DFT results

Q: What does DFT-r2SCAN give for BaPtGa (P4/nmm)?
A: The lowest optical phonon frequency at Γ (imaginary shown as negative) is -36.71 cm-1.

Task: estimate the r²SCAN and r²SCAN+rVV10 result for SrAu2SiSe4 (I222) (remark: signs depend on the cell's orientation).
Answer: r41 (electronic contribution) 0.98 pm/V, r52 (electronic contribution) 0.74 pm/V and r63 (electronic contribution) 0.86 pm/V

Task: estimate the Stillinger-Weber (force field) result for Cd5Zn2STe6 (Cm).
Answer: bulk elastic modulus 50 GPa

Task: estimate the DFT-r2SCAN result for ScCu8Au3 (P3m1).
Answer: reflectance at 450 nm 60 %, reflectance at 550 nm 57 %, reflectance at 633 nm 60 % and reflectance at 650 nm 61 %

Task: estimate the r²SCAN+rVV10 with HSE06 band edges result for As on Se's site in Cu2MoSe4 (P-42m).
Answer: transition level ε(+1/0) measured from the VBM 0.14 eV, transition level ε(+1/0) measured down from the CBM 1.21 eV, transition level ε(0/−1) measured from the VBM 0.88 eV and transition level ε(0/−1) measured down from the CBM 0.47 eV

Task: estimate the PBEsol+DMFT result for MnAu4Mg3 (I4/mmm) (biaxial ε∥ = +0.75%, (001) plane).
Answer: maximum dynamically screened moment of a d shell in the paramagnetic state 3.687 Bohr magnetons and maximum equal-time d-shell moment 3.780 Bohr magnetons

Q: What does r²SCAN+SOC give for mobile electrons in ordered CaSe0.75S0.25 (P4/mmm)?
A: The Seebeck coefficient (1e+18 cm⁻³ doping, 900 K) is -640 μV K⁻¹, the Seebeck coefficient (1e+19 cm⁻³ doping, 900 K) is -442 μV K⁻¹, the Seebeck coefficient (1e+20 cm⁻³ doping, 900 K) is -249 μV K⁻¹ and the Seebeck coefficient (1e+21 cm⁻³ doping, 900 K) is -92 μV K⁻¹.

Q: What does PBEsol+DMFT at 600 K with a fixed double counting give for HoMnSn2 (Pbam) (remark: 4f levels left out; 4f moments left out)?
A: The magnetic-ion character at the poorer band edge in DMFT, set to 0 if gapless or if a wide band determines the gap is 0.00 % and the site-averaged persistent magnetic moment μ_Mn in DMFT is 3.37 Bohr magnetons.

Q: What does r²SCAN+rVV10 give for Bi3SbTe6 (R-3m)?
A: The electron effective mass in the ab plane is 0.13 m_0 and the c-axis electron effective mass is 0.58 m_0.

Task: estimate the r²SCAN with HSE06's shift result for amorphous Zn57Ga22Sn12In9 oxide (remark: a learned potential made the glass).
Answer: index of refraction (n) for 633 nm light 2.040

Q: What does DFT (LDA) give for NbOF2 (P4/mmm)?
A: The elastic stiffness constant C13 is 27.48 GPa, the elastic stiffness constant C33 is 586.5 GPa, the elastic stiffness constant C44 is 25.61 GPa, the Poisson's ratio νH in the Hill approximation is 0.336, the polycrystalline longitudinal elastic wave velocity vl is 7.684 km s⁻¹ and the transverse elastic wave velocity in the polycrystal is 3.817 km s⁻¹.

Task: estimate the DFT-PBEsol result for ilmenite-type zinc metasilicate (R-3) (biaxial ε∥ = +1%, (10-10) plane).
Answer: electron effective mass 0.33 m_0

Task: estimate the DFT (LDA) result for PbTiTeO6 (P312).
Answer: mean electronic dielectric constant ε∞ 5.168 and mean long-wavelength refractive index 2.273

Task: estimate the r²SCAN+rVV10 with HSE06 band edges result for Pnma CuSbS2(100) on R-3 SbI3(10-11).
Answer: VBM of CuSbS2 relative to SbI3 0.78 eV and CBM of CuSbS2 relative to SbI3 0.23 eV

Task: estimate the DFT-r2SCAN result for Sc5Zr4N10 (C2/m).
Answer: ΔR between polarizations at 633 nm 4 points, mean imaginary relative permittivity ε″ due to interband transitions in the 800–2500 nm range 3.53, mean absorption cross section per unit volume of a small sphere in water at wavelengths from 700 to 1350 nm 8.9 μm² per μm³ and mean absorption cross section per unit volume of a small sphere in water at wavelengths from 400 to 700 nm 7.4 μm² per μm³

Q: What does DFT-HSE06 give for V_S in LaGaOS2 (Pbcm) (Wyck. 4d, x/a = 0.34, y/b = 0.51, z/c = 0.25) (remark: further charges may be stable)?
A: The transition level ε(+2/0) measured from the VBM is 1.62 eV and the transition level ε(+2/0) measured down from the CBM is 1.41 eV.

Task: estimate the DFT-r2SCAN result for Ti5Fe4Ga (P4/mmm).
Answer: mean atoms-in-molecules (AIM) charge on Ti 1.20 e, mean atoms-in-molecules (AIM) charge on Fe -1.23 e and mean atoms-in-molecules (AIM) charge on Ga -1.07 e

Task: estimate the DFT-r2SCAN result for DyRuSi (Pnma).
Answer: average imaginary part of the interband relative permittivity (800–2500 nm) 27

Q: What does r²SCAN shifted to the HSE06 gap give for TlRh(CO3)2 (R-3)?
A: The real part of the refractive index at 589 nm with the electric field perpendicular to c is 2.20 and the nc(589 nm) is 1.88.

Q: What does DFT-r2SCAN give for Y2ZnGeN4 (I-4)?
A: The lowest optical phonon frequency at Γ (imaginary shown as negative) is 153.8 cm-1.

Q: What does r²SCAN with HSE06 band edges give for YPS (Pnma)?
A: The p-type Fermi-level pinning energy relative to the valence band maximum is -0.53 eV and the n-type Fermi-level limit below the conduction band edge is -0.87 eV.

Q: What does r²SCAN+rVV10 give for C18H14F4I2N2S2 (P-1)?
A: The mean atoms-in-molecules (AIM) charge on C is 0.20 e, the mean atoms-in-molecules (AIM) charge on H is 0.06 e, the mean atoms-in-molecules (AIM) charge on N is -1.30 e, the mean atoms-in-molecules (AIM) charge on S is 0.24 e, the mean atoms-in-molecules (AIM) charge on I is 0.20 e and the mean atoms-in-molecules (AIM) charge on F is -0.68 e.

Q: What does DFT-r2SCAN give for Zr4AgCu (P4/mmm)?
A: The heat of formation is -0.1 eV atom⁻¹.

Q: What does r²SCAN+rVV10 give for CdFe2SiP (I4mm) (remark: doubtful: the average over energy may be far from the value at the Fermi level itself, and can even change the other way)?
A: The D(E) averaged from about 0.2 eV below to about 0.2 eV above EF is 0.783 states/eV per atom.